Simulation summary

Task: estimate the HSE result for C replacing O in non-crystalline Sc₂O₃ (remark: this method missed its lab check; a learned potential made the glass; only 3 of 6 sites gave a value).
Answer: std. dev. over sites, vertical level vs. VBM, +2 → +1 0.25 eV